According to DFT (r2SCAN), Hf4Fe4Ir2Rh2AlIn3 (Fmm2) has a volume of the conventional unit cell of 991.6 Å³ and a number of atoms in the cell of 64.